Computed values

- orthorhombic perovskite NdGaO3, element: O, temperature: 1200, vacancies: 2: PET-OMat corrected by r²SCAN, by classical dynamics base-10 logarithm of the oxygen tracer diffusivity D* (or its upper bound) at 1200 K and 2% vacancies on the O sublattice, by MD using a DFT-corrected machine-learning potential -6.15 cm²/s, log₁₀ of the 1200 K O ionic conductivity σ (O vacancy fraction 2%, may be an upper limit) -0.58 log₁₀ of S/cm, activation energy for O diffusion with 2% O vacancies from MD with a DFT-corrected potential 0.36 eV
- Ge4 La6 Mg4 O23 Sr2 [P1], element: O, temperature: 1200, vacancies: 2: PET-MAD corrected by r²SCAN+U, by classical dynamics base-10 logarithm of the oxygen tracer diffusivity D* (or its upper bound) at 1200 K and 2% vacancies on the O sublattice, by MD using a DFT-corrected machine-learning potential -6.24 cm²/s, log₁₀ of the 1200 K O ionic conductivity σ (O vacancy fraction 2%, may be an upper limit) -0.76 log₁₀ of S/cm, activation energy for O diffusion with 2% O vacancies from MD with a DFT-corrected potential 0.62 eV